When AgCuAuSn (Pmmm, No. 47) is calculated with DFT-PBEsol, the cell volume V is 67.60 Å³ and the number of atoms in the cell is 4.

When LaTi2Ni (P4/mmm, No. 123) is calculated with r2SCAN+rVV10, the cell volume V is 74.15 Å³ and the number of atoms in the cell is 4.

We ran DFT-r2SCAN on MgZn3STe3 (Amm2, No. 38) and found that its cell volume V (16 atoms) is 436.3 Å³.

We ran DFT-PBEsol on ordered MgS0.2Se0.8 (Immm, No. 71) and found that its cell volume V is 392.6 Å³ and its number of atoms in the cell is 20.

We ran r2SCAN+rVV10 on tungstenite (tungsten disulphide) (P6_3/mmc, No. 194) and found that its cell volume V is 110.0 Å³, its number of atoms in the cell is 6 and its volume per atom is 18.34 Å³.

We ran DFT-r2SCAN on Gd4Si2O7S3 (I4_1/amd, No. 141) and found that its cell volume V (Z = 8) is 1917 Å³ and its volume per atom is 14.98 Å³.

When Zn7CdS8 (P3m1, No. 156) is calculated with MACE-MPA-0 (machine-learned potential), the cell volume V is 335.2 Å³ and the number of formula units Z is 1.

We ran r2SCAN+U on KCeCdBr6 (P-31c, No. 163) and found that its cell volume V (18 atoms) is 668.5 Å³.

When CsW(O2)F5 (Cm, No. 8) is calculated with r2SCAN+rVV10, the cell volume V is 297.7 Å³ and the number of formula units Z is 2.

When Sc6RhTe2 (P-62m, No. 189) is calculated with DFT-r2SCAN, the cell volume V is 198.5 Å³ and the number of atoms in the cell is 9.

We ran PET-OMAD-S (machine-learned potential) on Sc6Sn2SiTe3 (C2/m) and found that its cell volume V (Z = 2) is 571.7 Å³.

When HfTiS3Se (Cm, No. 8) is calculated with HSE06+D3(BJ), the cell volume V is 243.0 Å³ and the number of formula units Z is 2.